Computed values

crystal	symmetry	case	method	remark	γ_surf [J/m^2]	measured
Th3Pd3Sb4	I-43d	(411) surface	DFT (r2SCAN)	may be polar	1.3	-
YZn4Ga2(110)	Cmmm	3.9 Å film	DFT (PBEsol)	-	1.3	-
α-NiMoO4(110)	-	terminated by a half-occupied layer of O over Mo	r²SCAN+U	-	0.5	-
rutile VO2	P42/mnm	(110) surface, 9.6 Å film	hybrid DFT (HSE06)	doubtful: it includes the strain energy of another functional's geometry	0.4	-
Ni2SiO4(210)	Fd-3m	-	r²SCAN+U	may be polar	1.9	-
InCrO4F(001)	C2/m	terminated by F over InO2	DFT (r2SCAN)	-	0.5	-
FePtSb5As(001)	C2/m	no spin	DFT (r2SCAN)	-	0.9	-
Co2Ga3(11-20)	P-3m1	no spin	DFT (LDA)	-	1.8	-
B2O3(100)	Cc	-	DFT (r2SCAN)	-	0.8	B2O3 (phase not stated): mean surface energy 0.096 J/m² (solid)
MgRuRhSi(110)	F-43m	6.3 Å film	BEEF-vdW	doubtful: it includes the strain energy of another functional's geometry	1.8	-
ordered Mg0.5Zn0.5Se(010)	Pmc21	terminated by ZnSe over MgSe	r²SCAN+rVV10	-	0.5	-
Ga2Te5	I4/m	(101) surface	r²SCAN+rVV10	-	0.4	-
TiSi2N4	R-3	(4-3-11) surface	DFT (r2SCAN)	-	2.1	-
GaAl3Te6	P1	(03-1) surface	r²SCAN+rVV10	-	0.5	-
Mg2Ni2Ta2O9(0001)	P-3c1	-	r²SCAN+U	-	1.2	-
ScRh2Si2	I4/mmm	(001) surface, ending in half a plane of Sc over Si	DFT (r2SCAN)	-	1.7	-